HSEsol predicts that ceria (CeO2) [Fm-3m] has a unit cell volume (Z = 4) of 153.7 Å³ and a volume per atom of 12.81 Å³.
r2SCAN+rVV10 gives ScB3O6 [Ibam] a unit cell volume of 353.2 Å³, a number of atoms in the cell of 40 and a volume per atom of 8.830 Å³.
r2SCAN+rVV10 gives C$_{14}$H$_{13}$CuN$_2$O$_6$P [P$\bar{1}$, No. 2] a unit cell volume (74 atoms) of 691.2 Å³ and a volume per atom of 9.340 Å³.
r2SCAN+rVV10 gives the rhodium tungsten oxide Rh$_2$WO$_7$ [Pmm2, No. 25] a unit cell volume (Z = 1) of 121.2 Å³.
PBEsol predicts that SrCaHf2O6 [P4/mmm] has a unit cell volume of 135.7 Å³ and a number of formula units Z of 1.
r2SCAN+rVV10 gives PaH$_3$F$_9$ [Cc, No. 9] a unit cell volume of 702.5 Å³ and a number of formula units Z of 4.
PBEsol gives the magnesium telluride MgTe [F$\bar{4}$3m, No. 216] a unit cell volume of 267.0 Å³, a number of formula units Z of 4 and a volume per atom of 33.37 Å³.
PBEsol predicts that CrRu$_2$Zn intermetallic [P4/mmm, No. 123] has a unit cell volume of 51.17 Å³ and a number of atoms in the cell of 4.
PET-MAD-S 1.6 (machine-learned potential) predicts that Ga$_3$As$_2$Sb [Pmn2$_1$, No. 31] has a unit cell volume of 296.9 Å³ and a number of formula units Z of 2.
r²SCAN predicts that SrPd$_4$Ga$_2$Al intermetallic [R$\bar{3}$m, No. 166] has a unit cell volume (hexagonal axes, Z = 3) of 433.9 Å³.
rev-vdW-DF2 predicts that 2H-NbS$_2$ has a unit cell volume (Z = 2) of 115.9 Å³ and a volume per atom of 19.32 Å³.
PBE gives NaLi$_3$Ta$_2$Nb$_2$O$_{12}$ [Cm, No. 8] a unit cell volume of 602.4 Å³ and a number of formula units Z of 2.
r2SCAN+rVV10 gives the silver tin iridium sulfide AgSn$_2$IrS$_6$ [C2/m, No. 12] a unit cell volume (20 atoms) of 430.4 Å³ and a volume per atom of 21.52 Å³.
PBEsol predicts that the barium strontium ruthenium oxide Ba$_2$SrRuO$_6$ [I4/m, No. 87] has a unit cell volume (20 atoms) of 303.9 Å³.
SevenNet-l3i5 (machine-learned potential) gives KNa2AsO4 [I-42m] a unit cell volume (16 atoms) of 253.4 Å³.
r²SCAN gives the cesium silver beryllium arsenide Cs$_2$Ag$_2$BeAs$_2$ [C2/m, No. 12] a unit cell volume (Z = 2) of 508.5 Å³.
r²SCAN predicts that the rubidium bismuth molybdenum oxide RbBiMo$_2$O$_8$ [P$\bar{3}$m1, No. 164] has a unit cell volume (Z = 1) of 246.4 Å³.
LDA predicts that NiIn intermetallic [P6$_3$/mmc, No. 194] has a unit cell volume (4 atoms) of 66.24 Å³.
SevenNet-l3i5 (machine-learned potential) gives DyBi2O4Br [P4/mmm] a unit cell volume of 143.7 Å³ and a number of atoms in the cell of 8.
r2SCAN+rVV10 gives the titanium nickel arsenide Ti$_2$Ni$_3$As$_4$ [Pm, No. 6] a unit cell volume of 1062 Å³, a number of formula units Z of 8 and a volume per atom of 14.75 Å³.
PET-OMat-S (machine-learned potential) gives RhCu$_3$Al$_6$ intermetallic [P3m1, No. 156] a unit cell volume (10 atoms) of 150.9 Å³.
r²SCAN gives TiMo$_4$Al intermetallic [C2/m, No. 12] a unit cell volume of 187.1 Å³ and a number of formula units Z of 2.
PBE+D3(BJ) predicts that cubic Li$_3$Bi [Fm$\bar{3}$m, No. 225] has a unit cell volume of 276.9 Å³ and a number of formula units Z of 4.
HSE06 gives the lanthanum yttrium oxide LaYO$_3$ [P$\bar{6}$m2, No. 187] a unit cell volume (5 atoms) of 102.3 Å³.
r²SCAN predicts that the chromium palladium phosphide CrPdP [P$\bar{6}$2m, No. 189] has a unit cell volume of 127.7 Å³ and a number of atoms in the cell of 9.
PBEsol predicts that Mg$_2$MnNi$_3$ intermetallic [P6$_3$/mmc, No. 194] has a unit cell volume of 157.6 Å³, a number of formula units Z of 2 and a volume per atom of 13.13 Å³.
PET-MAD-S 1.6 (machine-learned potential) gives the francium zinc telluride Fr$_2$Zn$_2$Te$_3$ [C2/m, No. 12] a unit cell volume of 556.4 Å³, a number of atoms in the cell of 14 and a volume per atom of 39.74 Å³.
PBEsol gives the scandium aluminum nitride Sc$_5$AlN$_6$ [P31m, No. 157] a unit cell volume (12 atoms) of 152.0 Å³ and a volume per atom of 12.67 Å³.
r²SCAN gives La3B2C2N2 [C2/m] a unit cell volume of 286.2 Å³ and a number of atoms in the cell of 18.
r²SCAN predicts that the lutetium iron antimonide Lu$_6$FeSb$_2$ [P$\bar{6}$2m, No. 189] has a unit cell volume of 225.5 Å³ and a number of atoms in the cell of 9.
r²SCAN gives Pt$_2$In$_3$ intermetallic [P$\bar{3}$m1, No. 164] a unit cell volume (Z = 1) of 100.6 Å³.
r²SCAN gives the tin cadmium sulfide Sn$_3$Cd$_2$S$_5$ [C2/m, No. 12] a unit cell volume of 459.6 Å³ and a number of atoms in the cell of 20.